Calculations on triclinic Cs2In2(Te4O10)(TeO3)2 (space group P-1) with PBE+D3 yield a unit cell volume (Z = 1) of 473.7 Å³. With GGA-PBEsol, we obtain for La2AuGe3Si3 (space group Amm2) a volume of the unit cell of 378.3 Å³ and a number of atoms in the cell of 18. Calculations on monoclinic Sr6Lu17AgO32 (space group Pm) with HSE yield a cell volume of 775.6 Å³ and a number of formula units Z of 1. Calculations on HgAl2C2 (space group P-3m1) with PET-OMat-S (machine-learned potential) yield a volume of the conventional unit cell (5 atoms) of 68.34 Å³. Calculations on monoclinic ZrNbIr10 (space group C2/m) with BEEF-vdW yield a conventional cell volume (Z = 2) of 366.8 Å³. With r²SCAN, we obtain for hexagonal Mo2Tc3N3 (space group P-6m2) a cell volume (Z = 1) of 88.08 Å³ and a volume per atom of 11.01 Å³. With GGA-PBEsol, we obtain for cubic VMn2Co (space group Fm-3m) (remark: doubtful) a unit-cell volume of 180.9 Å³ and a number of atoms in the cell of 16. Calculations on orthorhombic SrCu6Zn6 (space group Immm) with r²SCAN yield a volume of the conventional unit cell of 376.7 Å³, a number of atoms in the cell of 26 and a volume per atom of 14.49 Å³. With r²SCAN, we obtain for BiCuCl4 (space group P4122) a conventional cell volume of 646.8 Å³, a number of formula units Z of 4 and a volume per atom of 26.95 Å³. Calculations on tetragonal LiMnO2 (space group I41/amd) with r2SCAN+U yield a unit cell volume of 295.7 Å³, a number of atoms in the cell of 32 and a volume per atom of 9.240 Å³. Calculations on trigonal PbSiBi2 (space group P3m1) with GGA-PBEsol yield a unit-cell volume of 132.5 Å³ and a number of formula units Z of 1. With r²SCAN, we obtain for orthorhombic Sr2Ge3 (space group Cmcm) a volume of the conventional unit cell (20 atoms) of 547.6 Å³ and a volume per atom of 27.38 Å³. Calculations on Pd4Ag7Au (space group P-1) with r²SCAN yield a volume of the conventional unit cell (Z = 1) of 196.9 Å³ and a volume per atom of 16.41 Å³. With PET-OMat-S (machine-learned potential), we obtain for monoclinic TiNbRu2 (space group C2/m) a unit cell volume of 123.2 Å³ and a number of atoms in the cell of 8. With SevenNet-l3i5 (machine-learned potential), we obtain for tetragonal ordered In0.5Ga0.25Sc0.25N (space group I-4) a unit-cell volume of 232.3 Å³, a number of atoms in the cell of 16 and a volume per atom of 14.52 Å³. With SevenNet-l3i5 (machine-learned potential), we obtain for orthorhombic K3Na2I5 (space group Immm) a unit cell volume of 836.5 Å³ and a number of formula units Z of 2. With r2SCAN+U+rVV10, we obtain for V7O6F2 (space group R-3m) a unit-cell volume (hexagonal axes) of 464.9 Å³, a number of atoms in the cell of 45 and a volume per atom of 10.33 Å³. Calculations on L12 NbIr3 with PET-OMat-S (machine-learned potential) yield a cell volume V of 60.65 Å³ and a number of formula units Z of 1. Calculations on K2CaCl4 (space group I4/mmm) with GGA-PBEsol yield a unit cell volume (14 atoms) of 434.0 Å³. With r2SCAN+U, we obtain for orthorhombic Mn2CrVO8 (space group Immm) a unit cell volume (Z = 2) of 228.5 Å³. With r2SCAN+rVV10, we obtain for monoclinic CsBiTe2 (space group C2/c) a unit cell volume (Z = 4) of 765.9 Å³. Calculations on monoclinic Ti2NiP (space group P21/m) with N12 yield a unit cell volume of 106.7 Å³ and a number of atoms in the cell of 8. Calculations on monoclinic ordered Sc0.25Ga0.25Al0.5N (space group Pm) with optB88-vdW yield a unit cell volume of 94.69 Å³, a number of atoms in the cell of 8 and a volume per atom of 11.84 Å³. With HSE, we obtain for monoclinic Cu2CdSnSeSTe2 (space group Cm) a unit cell volume (Z = 2) of 426.8 Å³. Calculations on tetragonal CoO2 (space group I-42d) with r2SCAN+U yield a volume of the conventional unit cell of 229.2 Å³ and a number of atoms in the cell of 12. Calculations on hexagonal Ba2CuZnGa2 (space group P-6m2) with PET-OMAD-S (machine-learned potential) yield a conventional cell volume (6 atoms) of 161.0 Å³ and a volume per atom of 26.84 Å³. Calculations on Sn2AsS (space group R-3m) with r²SCAN yield a cell volume V (hexagonal axes, 12 atoms) of 286.4 Å³. Calculations on Pt4Al3In3 (space group Cm) with GGA-PBEsol yield a cell volume of 354.9 Å³ and a number of formula units Z of 2. Calculations on SnGe2O6 (space group C222) with GGA-PBEsol yield a unit cell volume of 329.6 Å³ and a number of atoms in the cell of 18. Calculations on CeCo2P2 (space group I4/mmm) with r²SCAN yield a unit cell volume (Z = 2) of 143.2 Å³. With r²SCAN, we obtain for orthorhombic ZnSc4Se3 (space group Cmmm) a volume of the unit cell (Z = 2) of 327.0 Å³ and a volume per atom of 20.44 Å³. Calculations on Pr2O2S (space group P-3m1) with GGA-PBEsol yield a unit cell volume (Z = 1) of 87.26 Å³ and a volume per atom of 17.45 Å³.